Y2NiPt3Al4 (P-4m2) was studied in r2SCAN, where its E above hull equals 47 meV atom⁻¹, its cohesion energy equals 5.50 eV atom⁻¹, its electronic DOS g(EF) equals 0.64 per eV per atom, its bare electronic specific heat coefficient γ equals 15.0 mJ/(mol K²), its density equals 8.66 g cm⁻³ and its ΔEf with SOC equals -1.063 eV atom⁻¹.
BaY2Mg3 (P4/mmm) was studied in r2SCAN, where its E above hull equals 35 meV atom⁻¹, its cohesion energy equals 2.63 eV atom⁻¹, its electronic DOS g(EF) equals 1.01 per eV per atom, its bare electronic specific heat coefficient γ equals 14.22 mJ/(mol K²) and its density equals 3.39 g cm⁻³.
Within r2SCAN, ordered PdSn0.25Si0.75 (#6) is found to have an E above hull of 48 meV atom⁻¹, a cohesion energy of 4.67 eV atom⁻¹, an electronic DOS g(EF) of 0.26 per eV per atom, a bare electronic specific heat coefficient γ of 1.22 mJ/(mol K²), a density of 8.15 g cm⁻³ and a ΔEf with SOC of -0.461 eV atom⁻¹.
Within r2SCAN, ScTiCu4In2 (P4/mmm) is found to have an E above hull of 25 meV atom⁻¹, a cohesion energy of 3.90 eV atom⁻¹, an electronic DOS g(EF) of 0.28 per eV per atom, a bare electronic specific heat coefficient γ of 5.28 mJ/(mol K²) and a density of 7.74 g cm⁻³.
Within r2SCAN, YMgIrPd (#216) is found to have an E above hull of 84 meV atom⁻¹, a cohesion energy of 4.98 eV atom⁻¹, an electronic DOS g(EF) of 0.26 per eV per atom, a bare electronic specific heat coefficient γ of 2.40 mJ/(mol K²), a density of 9.44 g cm⁻³ and a ΔEf with SOC of -0.696 eV atom⁻¹.
Within r2SCAN, Hf2VGe2 (#127) is found to have an E above hull of 47 meV atom⁻¹, a cohesion energy of 5.69 eV atom⁻¹, an electronic DOS g(EF) of 0.48 per eV per atom, a bare electronic specific heat coefficient γ of 5.65 mJ/(mol K²), a density of 10.61 g cm⁻³ and a ΔEf with SOC of -0.659 eV atom⁻¹.
Within r2SCAN, In2Ga17 (#166) is found to have an E above hull of 129 meV atom⁻¹, a cohesion energy of 2.66 eV atom⁻¹, an electronic DOS g(EF) of 0.38 per eV per atom, a bare electronic specific heat coefficient γ of 16.9 mJ/(mol K²) and a density of 6.36 g cm⁻³.
BaCa3Ir (P63/mmc) was studied in r2SCAN, where its E above hull equals 69 meV atom⁻¹, its cohesion energy equals 3.28 eV atom⁻¹, its electronic DOS g(EF) equals 0.53 per eV per atom, its bare electronic specific heat coefficient γ equals 6.20 mJ/(mol K²), its density equals 3.90 g cm⁻³ and its ΔEf with SOC equals -0.181 eV atom⁻¹.
La4SiPS2 (#10) was studied in r2SCAN+rVV10, where its E above hull equals 24 meV atom⁻¹, its cohesion energy equals 5.84 eV atom⁻¹, its electronic DOS g(EF) equals 0.27 per eV per atom, its bare electronic specific heat coefficient γ equals 5.04 mJ/(mol K²) and its density equals 5.16 g cm⁻³.
ScFeIn5 (#123) was studied in r2SCAN, where its E above hull equals 43 meV atom⁻¹, its cohesion energy equals 3.15 eV atom⁻¹, its electronic DOS g(EF) equals 0.32 per eV per atom, its bare electronic specific heat coefficient γ equals 5.25 mJ/(mol K²) and its density equals 7.36 g cm⁻³.
V5Cr4Ru (#123) was studied in r2SCAN, where its E above hull equals 53 meV atom⁻¹, its cohesion energy equals 4.46 eV atom⁻¹, its electronic DOS g(EF) equals 0.69 per eV per atom, its bare electronic specific heat coefficient γ equals 16.3 mJ/(mol K²) and its density equals 7.31 g cm⁻³.
Within r2SCAN, CaPd5Sn (P4/mmm) is found to have an E above hull of 87 meV atom⁻¹, a cohesion energy of 4.20 eV atom⁻¹, an electronic DOS g(EF) of 0.29 per eV per atom, a bare electronic specific heat coefficient γ of 4.69 mJ/(mol K²), a density of 9.11 g cm⁻³ and a ΔEf with SOC of -0.500 eV atom⁻¹.
Within r2SCAN, Mg2In6Ga (#12) is found to have an E above hull of 62 meV atom⁻¹, a cohesion energy of 2.32 eV atom⁻¹, an electronic DOS g(EF) of 0.40 per eV per atom, a bare electronic specific heat coefficient γ of 8.55 mJ/(mol K²) and a density of 6.12 g cm⁻³.
Hf5Sn3Se (#193) was studied in r2SCAN, where its E above hull equals 0.0 meV atom⁻¹, its cohesion energy equals 5.56 eV atom⁻¹, its electronic DOS g(EF) equals 0.32 per eV per atom, its bare electronic specific heat coefficient γ equals 6.84 mJ/(mol K²), its density equals 11.74 g cm⁻³ and its ΔEf with SOC equals -0.660 eV atom⁻¹.
ordered PdGa0.25Al0.75 (#166) was studied in r2SCAN, where its E above hull equals 51 meV atom⁻¹, its cohesion energy equals 4.56 eV atom⁻¹, its electronic DOS g(EF) equals 0.30 per eV per atom, its bare electronic specific heat coefficient γ equals 1.40 mJ/(mol K²) and its density equals 8.39 g cm⁻³.
Within r2SCAN+rVV10, La2MgN (#160) is found to have an E above hull of 103 meV atom⁻¹, a cohesion energy of 4.54 eV atom⁻¹, an electronic DOS g(EF) of 0.37 per eV per atom, a bare electronic specific heat coefficient γ of 3.52 mJ/(mol K²) and a density of 5.04 g cm⁻³.
Within r2SCAN, ScAl2 (Cmmm) is found to have an E above hull of 69 meV atom⁻¹, a cohesion energy of 4.20 eV atom⁻¹, an electronic DOS g(EF) of 0.46 per eV per atom, a bare electronic specific heat coefficient γ of 3.24 mJ/(mol K²) and a density of 3.04 g cm⁻³. Experiment gives ScAl2 (Fd-3m) a density of 3.017 g/cm³ (X-ray density).
Within r2SCAN, Ni5Sn (#12) is found to have an E above hull of 56 meV atom⁻¹, a cohesion energy of 4.45 eV atom⁻¹, an electronic DOS g(EF) of 1.05 per eV per atom, a bare electronic specific heat coefficient γ of 14.88 mJ/(mol K²), a density of 9.58 g cm⁻³ and a ΔEf with SOC of -0.033 eV atom⁻¹.
La2MgPd3Ga4 (#115) was studied in r2SCAN, where its E above hull equals 61 meV atom⁻¹, its cohesion energy equals 4.09 eV atom⁻¹, its electronic DOS g(EF) equals 0.61 per eV per atom, its bare electronic specific heat coefficient γ equals 14.5 mJ/(mol K²) and its density equals 7.37 g cm⁻³.
ZrTi2Pd4Sb4 (#6) was studied in r2SCAN, where its E above hull equals 85 meV atom⁻¹, its cohesion energy equals 4.42 eV atom⁻¹, its electronic DOS g(EF) equals 0.23 per eV per atom, its bare electronic specific heat coefficient γ equals 6.1 mJ/(mol K²), its density equals 8.32 g cm⁻³ and its ΔEf with SOC equals -0.626 eV atom⁻¹.
Within r2SCAN, YCuSn (#186) is found to have an E above hull of 8 meV atom⁻¹, a cohesion energy of 4.43 eV atom⁻¹, an electronic DOS g(EF) of 0.12 per eV per atom, a bare electronic specific heat coefficient γ of 0.84 mJ/(mol K²), a density of 6.98 g cm⁻³ and a ΔEf with SOC of -0.675 eV atom⁻¹.
Within r2SCAN, CaAgZn5 (Pnma) is found to have an E above hull of 0.0 meV atom⁻¹, a cohesion energy of 2.00 eV atom⁻¹, an electronic DOS g(EF) of 0.22 per eV per atom, a bare electronic specific heat coefficient γ of 3.64 mJ/(mol K²) and a density of 6.76 g cm⁻³.
Sc4GeTe2Se (P2/m) was studied in r2SCAN, where its E above hull equals 6 meV atom⁻¹, its cohesion energy equals 4.79 eV atom⁻¹, its electronic DOS g(EF) equals 0.44 per eV per atom, its bare electronic specific heat coefficient γ equals 8.32 mJ/(mol K²), its density equals 5.27 g cm⁻³ and its ΔEf with SOC equals -1.402 eV atom⁻¹.
La4ZnGaN (#63) was studied in r2SCAN, where its E above hull equals 53 meV atom⁻¹, its cohesion energy equals 4.27 eV atom⁻¹, its electronic DOS g(EF) equals 0.23 per eV per atom, its bare electronic specific heat coefficient γ equals 3.85 mJ/(mol K²) and its density equals 6.01 g cm⁻³.
La2PdO5 (#87) was studied in r2SCAN, where its E above hull equals 87 meV atom⁻¹, its cohesion energy equals 5.73 eV atom⁻¹, its electronic DOS g(EF) equals 0.34 per eV per atom, its bare electronic specific heat coefficient γ equals 6.40 mJ/(mol K²) and its density equals 6.39 g cm⁻³.
Within r2SCAN, NiCu12Zn3 (P4/mmm) is found to have an E above hull of 20 meV atom⁻¹, a cohesion energy of 3.54 eV atom⁻¹, an electronic DOS g(EF) of 0.33 per eV per atom, a bare electronic specific heat coefficient γ of 12.3 mJ/(mol K²) and a density of 9.02 g cm⁻³.
Within r2SCAN, Ba3Pd3Au (#12) is found to have an E above hull of 56 meV atom⁻¹, a cohesion energy of 3.74 eV atom⁻¹, an electronic DOS g(EF) of 0.30 per eV per atom, a bare electronic specific heat coefficient γ of 4.97 mJ/(mol K²), a density of 7.47 g cm⁻³ and a ΔEf with SOC of -0.614 eV atom⁻¹.
La8CuZn2 (#12) was studied in r2SCAN, where its E above hull equals 19 meV atom⁻¹, its cohesion energy equals 3.62 eV atom⁻¹, its electronic DOS g(EF) equals 0.94 per eV per atom, its bare electronic specific heat coefficient γ equals 24.4 mJ/(mol K²) and its density equals 6.49 g cm⁻³.
Ag5Cu3F12 (#189) was studied in r2SCAN+U, where its E above hull equals 13 meV atom⁻¹, its electronic DOS g(EF) equals 0.28 per eV per atom, its bare electronic specific heat coefficient γ equals 13.4 mJ/(mol K²) and its density equals 6.15 g cm⁻³.
Within r2SCAN, MgRh3Sn2 (#65) is found to have an E above hull of 68 meV atom⁻¹, a cohesion energy of 4.63 eV atom⁻¹, an electronic DOS g(EF) of 0.30 per eV per atom, a bare electronic specific heat coefficient γ of 4.26 mJ/(mol K²), a density of 9.83 g cm⁻³ and a ΔEf with SOC of -0.535 eV atom⁻¹.
Sr2NiZn2 (C2/m) was studied in r2SCAN, where its E above hull equals 55 meV atom⁻¹, its cohesion energy equals 2.38 eV atom⁻¹, its electronic DOS g(EF) equals 0.68 per eV per atom, its bare electronic specific heat coefficient γ equals 8.05 mJ/(mol K²) and its density equals 4.70 g cm⁻³.
Pd2Cu2Ag2Au (#12) was studied in r2SCAN, where its E above hull equals 70 meV atom⁻¹, its cohesion energy equals 3.64 eV atom⁻¹, its electronic DOS g(EF) equals 0.28 per eV per atom, its bare electronic specific heat coefficient γ equals 4.62 mJ/(mol K²), its density equals 11.89 g cm⁻³ and its ΔEf with SOC equals -0.048 eV atom⁻¹.